DFT results

Task: estimate the hybrid DFT (HSE06) result for Ba4BiSb3Zn2 (Cm, #8).
Answer: conventional cell volume (20 atoms) 741.9 Å³

Q: What does PET-OMat-S (machine-learned potential) give for WMoGeSi3 (Amm2)?
A: The conventional cell volume is 168.4 Å³ and the number of formula units Z is 2.

Q: What does SevenNet-0 (machine-learned potential) give for HfZrCr6N8 (Fmmm) (remark: not the ground state)?
A: The conventional cell volume is 605.9 Å³, the number of formula units Z is 4 and the volume per atom is 9.467 Å³.

Task: estimate the SevenNet-l3i5+D3(BJ) (machine-learned potential) result for Hf2S7SeTe2 (P1, #1).
Answer: conventional cell volume 272.7 Å³, number of formula units Z 1 and volume per atom 22.73 Å³